DFT results

Ra3Au2 (P4/mbm) / r2SCAN with the coupling to phonons / Sommerfeld coefficient γ in r2SCAN: 5.50 mJ/(mol K²)
FeSe2 (Pa-3) / GGA-PBEsol (remark: without LO-TO splitting) / highest zone-center phonon: 314 cm⁻¹
Li3AuH4O4 (Cm), atomically thin sheet, 2L / rSCAN (remark: doubtful) / surface ionization energy: 4.19 eV
LuFe2B6 (Immm) / r2SCAN, Reuss's bound at 300 K / Reuss bulk modulus at 300 K by r2SCAN: 202 GPa